DFT results

Formula; Symmetry; System; Functional; Result
Tb2OS2; #14; at T = 600 K; r2SCAN; "lattice thermal conductivity (k_L) 1.9 W/(m·K); k_L (no isotope scattering) 1.9 W/(m·K); lattice thermal conductivity at a grain size of 100 nm 1.5 W/(m·K); phonon thermal diffusivity 0.94 mm²/s; isochoric heat capacity per unit volume 2.06 MJ/(m³ K); anharmonic linewidth/frequency (heat-capacity-weighted, %) 3.4"
CaLuO(BO3); #62; at T = 600 K; r2SCAN; "ω at 50% κ_ph accumulation (100 nm grains) 71 cm^-1; ω at 90% κ_ph accumulation (100 nm grains) 412 cm^-1"
Rb2CaPbCl6; #14; -; r2SCAN+rVV10; energy separation between the two highest valence bands 0.00 eV
CaMnCmTiO6; Pc; -; r2SCAN+U; "E above hull 26 meV/atom; calculated density 7.00 g/cm³; total moment μ_tot 3 μB per formula unit; ΔH_f (incl. SOC) -3.138 eV/atom"